{"compound": "orthorhombic Mn₃Ba₄O₁₀", "space_group": "No. 64", "method": "r²SCAN+U", "∂Pa/∂T at constant strain at 300 K [MPa/K]": 3.7, "b-axis thermal pressure coefficient at 300 K [MPa/K]": 4.2, "temperature derivative of thermal pressure in the c direction at 300 K [MPa/K]": 3.2}
{"compound": "ZnAl4As4Se", "space_group": "R3m", "method": "DFT-r2SCAN", "∂Pa/∂T at constant strain at 300 K [MPa/K]": 1.1, "b-axis thermal pressure coefficient at 300 K [MPa/K]": 1.1, "temperature derivative of thermal pressure in the c direction at 300 K [MPa/K]": 1.1}
{"compound": "rhombohedral yttrium oxide fluoride", "space_group": "No. 166", "method": "DFT-r2SCAN", "∂Pa/∂T at constant strain at 300 K [MPa/K]": 4.8, "b-axis thermal pressure coefficient at 300 K [MPa/K]": 4.8, "temperature derivative of thermal pressure in the c direction at 300 K [MPa/K]": 5.2}
{"compound": "NdIr2B2", "space_group": "Fddd", "method": "DFT-r2SCAN", "∂Pa/∂T at constant strain at 300 K [MPa/K]": 3.6, "b-axis thermal pressure coefficient at 300 K [MPa/K]": 3.5, "temperature derivative of thermal pressure in the c direction at 300 K [MPa/K]": 3.4}
{"compound": "hexagonal YInO₃ (yttrium indate)", "space_group": "No. 185", "method": "DFT-r2SCAN", "∂Pa/∂T at constant strain at 300 K [MPa/K]": 3.1, "b-axis thermal pressure coefficient at 300 K [MPa/K]": 3.1, "temperature derivative of thermal pressure in the c direction at 300 K [MPa/K]": 3.1}